Computed values

DFT-PBE run on BaSiSO6 in F-43m, cubic finished: unit cell volume (Z = 4) = 392.2 Å³, volume per atom = 10.89 Å³
r2SCAN+U run on Ni5O6 in C2/m, monoclinic finished: unit cell volume (Z = 2) = 211.4 Å³
HISS run on ZrNi2Si2 in I4/mmm finished: unit cell volume = 133.5 Å³, number of atoms in the cell = 10
MACE-MPA-0 (machine-learned potential) run on Li4CS6O in P31m finished: unit cell volume = 201.0 Å³, number of atoms in the cell = 12